Simulation summary

r2SCAN predicts that Hf2IrAl3 [P63/mmc] has a mean imaginary dielectric constant ε₂ due to interband transitions at wavelengths of 800 to 2500 nm of 27.
r2SCAN gives Ta2Se2S [P21/m] a mean imaginary dielectric constant ε₂ due to interband transitions at wavelengths of 800 to 2500 nm of 17.
r2SCAN gives Ba2Pt3CuSb4 [P-4m2] a mean imaginary dielectric constant ε₂ due to interband transitions at wavelengths of 800 to 2500 nm of 25.
r2SCAN gives Sr2MgAl3Ge4 [P-4m2] a mean imaginary dielectric constant ε₂ due to interband transitions at wavelengths of 800 to 2500 nm of 11.
r2SCAN gives Ho2MgGe2 [P4/mbm] a mean imaginary dielectric constant ε₂ due to interband transitions at wavelengths of 800 to 2500 nm of 17.
r2SCAN+rVV10 gives Ca5Ag2Bi5 [C2/m] a mean imaginary dielectric constant ε₂ due to interband transitions at wavelengths of 800 to 2500 nm of 12.
r2SCAN predicts that Ti3Ni2Ir2 [C2/m] has a mean imaginary dielectric constant ε₂ due to interband transitions at wavelengths of 800 to 2500 nm of 45.
r2SCAN gives LaPtSn3 [Cmmm] a mean imaginary dielectric constant ε₂ due to interband transitions at wavelengths of 800 to 2500 nm of 28.
r2SCAN predicts that W3Mo [Cmmm] has a mean imaginary dielectric constant ε₂ due to interband transitions at wavelengths of 800 to 2500 nm of 20.
r2SCAN predicts that Sc2MgRh [Immm] has a mean imaginary dielectric constant ε₂ due to interband transitions at wavelengths of 800 to 2500 nm of 31.
r2SCAN gives SrZrRh2 [P4/mmm] a mean imaginary dielectric constant ε₂ due to interband transitions at wavelengths of 800 to 2500 nm of 37.
r2SCAN predicts that Ir2InGa2 [P4/mbm] has a mean imaginary dielectric constant ε₂ due to interband transitions at wavelengths of 800 to 2500 nm of 40.